First-principles data

* thallium(I) oxalate in P21/c, conduction-band electrons: r2SCAN + spin-orbit coupling maximum power factor per unit relaxation time (PF/τ) at room temperature 12 ×10¹⁰ W/(m K² s), maximum power factor per unit relaxation time (PF/τ) at 600 K 24 ×10¹⁰ W/(m K² s), maximum power factor per unit relaxation time (PF/τ) at 900 K 30 ×10¹⁰ W/(m K² s)
* LiNi3Si in Cmcm: r2SCAN unscreened Drude plasma energy 4.61 eV, minimum unscreened plasma energy over polarizations 4.37 eV, energy of the lowest-lying plasmon 18.71 eV, −Re(ε)/Im(ε) at a wavelength of 633 nm 0.32, fraction of incident sunlight absorbed by an opaque specimen 38 %, luminous transmittance of a 10 nm thick film 31 %